formula & symmetry & system & theory & CBM effective mass [m0] \\
\hline
LiTiPtGa & F-43m & - & r2SCAN & 0.76 \\
Rb2NaGeBr5 & Cmc21 & - & r²SCAN+rVV10 & 0.91 \\
elemental nitrogen (N) & Immm & under 1.5 GPa pressure & MS0 & 1.80 \\
Cd6S5Te & R3 & - & PBEsol & 0.10 \\